Q: What does r2SCAN give for Mo$_2$WIr$_3$AlGe$_2$ [Pm]?
A: The atomic volume is 15 Å3/atom.

Q: What does Stillinger-Weber (force field) give for Cd$_3$Zn$_2$Te$_4$Se [Cm]?
A: The atomic volume is 30 Å3/atom.

Task: estimate the r2SCAN result for Ti$_2$V$_3$Ru [R$\bar{3}$m].
Answer: atomic volume 15 Å3/atom

Task: estimate the r2SCAN result for Ca$_2$AuZn [Amm2].
Answer: atomic volume 26 Å3/atom

Task: estimate the PBEsol result for Ag$_2$AuSn [Cmcm].
Answer: atomic volume 19 Å3/atom

Q: What does PBEsol give for TaMoC [P$\bar{3}$m1]?
A: The atomic volume is 13 Å3/atom.

Task: estimate the r2SCAN result for ThV2Si2C [P4/mmm].
Answer: atomic volume 15 Å3/atom

Task: estimate the r2SCAN result for BaGa$_2$HfO$_6$ [R$\bar{3}$].
Answer: atomic volume 15 Å3/atom

Q: What does r2SCAN give for LaYAlGe [Amm2]?
A: The atomic volume is 26 Å3/atom.

Q: What does r2SCAN give for Zr$_2$Rh [Pnma]?
A: The atomic volume is 20 Å3/atom.

Q: What does HSE06 give for VMoAs$_2$ [P$\bar{3}$m1]?
A: The atomic volume is 15 Å3/atom.

Q: What does r2SCAN give for Ti$_3$Ru$_8$B$_6$ [Pbam] (without spin polarization)?
A: The atomic volume is 11 Å3/atom.